Calculated properties

compound  symmetry  system  method  result
A15 V3Sb  Pm-3n  -  PBEsol + SOC  superconducting gap Δ 0.031 meV; London length λ_L 110 nm; coherence length 1100 nm; electronic heat capacity coefficient renormalised by electron-phonon coupling 5.8 mJ/(K² mol of formula units); electronic density of states N(E_F) for both spin directions 0.45 per eV per atom; unscreened plasma frequency 2.0 eV
CoSc4  I4/m  (100) biaxial strain, ε = +1%  MACE-MPA-0 (machine-learned potential)  strain energy E_s 0.846 meV per atom; average of the two in-plane principal stresses (tension taken as positive) 0.656 GPa
In2Au9La  R-3m  -  r²SCAN  mean net atomic charge of La from Bader analysis 1.79 e; mean net atomic charge of Au from Bader analysis -0.33 e; mean net atomic charge of In from Bader analysis 0.59 e
Rh3Te4  C2/m  -  r²SCAN  1D u_rms(Rh) at 0 K 0.039 Å; 1D u_rms(Te) at 0 K 0.036 Å